| Formula | Space group | Functional | Result |
|---|---|---|---|
| Mg4AlIn3 | R-3m | PET-MAD-S 1.6 (machine-learned potential) | unit-cell volume (hexagonal axes) 522.1 Å³; number of atoms in the cell 24; volume per atom 21.76 Å³ |
| Y2TeS | R3m | r²SCAN | unit-cell volume (hexagonal axes, 12 atoms) 300.0 Å³ |
| Pd5PtC2 | C2 | HSE | unit-cell volume 209.6 Å³; number of atoms in the cell 16 |
| hexagonal GeO2 | - | GGA-PBEsol | unit-cell volume 122.6 Å³; number of formula units Z 3; volume per atom 13.62 Å³ |
| C16H11ClOSe | P-1 | r2SCAN+rVV10 | unit-cell volume 642.0 Å³; number of atoms in the cell 60 |
| HfSn2S5Se | Cm | PET-MAD-S 1.6+D3(BJ) (machine-learned potential) | unit-cell volume 420.2 Å³; number of atoms in the cell 18 |
| BaMgAl3 | F222 | HSE | unit-cell volume (20 atoms) 501.0 Å³ |
| Hf5Pd3 | P4/mmm | GGA-PBEsol | unit-cell volume (Z = 1) 148.0 Å³ |